formula; space group; functional; unit cell volume (hexagonal axes) [Å³]; number of formula units Z
rhombohedral BP; R-3m, No. 166; r2SCAN; 140.1; 6